Calculated properties

- Y₈Sn₅Bi (space group I4̄, #82): DFT (r2SCAN) ⟨V_Bader⟩(Y) 18.3 Å3, ⟨V_Bader⟩(Sn) 42.7 Å3, ⟨V_Bader⟩(Bi) 43.4 Å3
- YZrPd₆ (space group P4/mmm, #123): DFT (r2SCAN) C11 238 GPa, C12 122 GPa, C13 119 GPa, C33 236 GPa, C44 86.6 GPa, C66 90.7 GPa
- BaNdCo2O5 (space group P4/mmm): r2SCAN+U ε2^inter(0.5 eV) 3.4, ε2^inter(0.75 eV) 2.5, ε2^inter(1 eV) 0.88, ε2^inter(1.25 eV) 0.89, ε2^inter(1.5 eV) 0.76, ε2^inter(2 eV) 0.78
- InGa₂Al₅N₈ (space group Pmm2, #25), neutral vacancy on the aluminum sublattice (site 4 of 4), 32-atom supercell, referenced to the pure elements: DFT (PBEsol) ΔEf 7.2 eV
- V2Co2Zn (space group P4/mbm): DFT (r2SCAN) occupation n_3d per V atom 4.1, normalized first moment of the occupied V 3d projected density of states about EF -2.32 eV, occupation n_3d per Co atom 7.9, normalized first moment of the occupied Co 3d projected density of states about EF -2.48 eV, occupation n_3d per Zn atom 9.9, normalized first moment of the occupied Zn 3d projected density of states about EF -7.42 eV
- Si₄C₃Ge (space group I4̄2m, #121), under 7.5 GPa pressure: DFT (r2SCAN) lowest optical-branch frequency at the BZ center (negative for an imaginary mode) 224.7 cm^-1
- CaLa₂S₄ (space group I4̄2d, #122): DFT (r2SCAN) B/G 1.89, longitudinal speed of sound 5.05 km/s, vt 2.81 km/s, mean acoustic wave velocity 3.13 km/s, Debye temperature TD 325 K, minimal lattice thermal conductivity (k_min) 0.72 W/(m·K)
- ZrV₆Sn₆ (space group P6/mmm, #191): DFT (r2SCAN) magnitude of e²qQ/h at the V site 7.00 MHz, highest zero-field quadrupole resonance frequency of the V nuclei 1.44 MHz
- NaTa₃O₆ (space group Immm, #71): r2SCANh E_f -2.8 eV atom⁻¹
- MnMo₂O₈ (space group P1̄, #2), at a temperature of 600 K: r2SCAN+U+rVV10 frequency ω at which the normalized cumulative κL reaches 50% 60 cm^-1, frequency ω at which the normalized cumulative κL reaches 90% 264 cm^-1
- Ba₂Hf₇O₁₆ (space group R3̄, #148), at a temperature of 300 K: DFT (r2SCAN) phonon thermal conductivity 4.7 W/(m·K), isotope-pure lattice thermal conductivity (LTC) 4.7 W/(m·K), lattice thermal conductivity of a polycrystal with 100 nm grains 3.3 W/(m·K), thermal diffusivity α (lattice only) 1.9 mm²/s, constant-volume heat capacity 2.52 MJ/(m³ K), mode-heat-capacity-weighted average anharmonic linewidth as a percentage of frequency 2.7
- full-Heusler Ru₂TiSn, hydrogen interstitial defect: r2SCAN with HSE06 band edges trap level Et − Ev (+1/0) 0.58 eV, trap depth Ec − Et (+1/0) 0.09 eV